[PBEsol on HSE06 bands+SOC] 3C-silicon carbide in F4̄3m, p-type carriers (remark: The mobility isn't shown to be converged with the carriers' mesh of wavevectors): effective density of states (300 K) = 12 ×10¹⁹ per cm³, calculated Seebeck coefficient S at 300 K and 1 × 10¹⁸ cm⁻³ = 600 uV/K, PF_max (model, 300 K) = 120 μW/(cm K²), high-frequency relative permittivity = 6.30, static relative permittivity = 9.7, highest phonon energy ħω_max = 121 meV